Simulation summary

NaIn$_2$NpBr$_6$ (R3) by r2SCAN+rVV10 => shortest Np–Br distance 2.87 Å, shortest Na–Br distance 2.88 Å, shortest In–Br distance 3.28 Å
Ti$_4$Ga$_5$Al (P4/m) by r2SCAN => minimum Ga–Ga interatomic distance 2.66 Å, shortest Ti–Al distance 2.66 Å
Ba$_2$IrPt$_3$Sn$_4$ (P$\bar{4}$m2) by r2SCAN => shortest Ir–Sn distance 2.69 Å, shortest Pt–Sn distance 2.69 Å, shortest Ba–Ir distance 3.56 Å
rhombohedral SbI3 (R-3) by r2SCAN+rVV10 => shortest Sb–I distance 3.00 Å
BaCu$_2$SnTe$_4$ (I222) by r2SCAN+rVV10 => shortest Cu–Te distance 2.47 Å, shortest Sn–Te distance 2.77 Å, shortest Ba–Te distance 3.59 Å
C$_{24}$H$_{30}$N$_4$NiO$_2$ (P$\bar{1}$) by r2SCAN+rVV10 => shortest H–C distance 1.08 Å, shortest C–O distance 1.28 Å, shortest N–C distance 1.33 Å, shortest Ni–O distance 1.82 Å
Cu$_7$GaSi$_2$ (I4/mmm) by r2SCAN => shortest Cu–Si distance 2.35 Å, minimum Cu–Cu interatomic distance 2.53 Å, shortest Cu–Ga distance 2.53 Å
Y2MgNiO6 (R-3) by r2SCAN+U => shortest Ni–O distance 1.86 Å, shortest Mg–O distance 2.01 Å, shortest Y–O distance 2.24 Å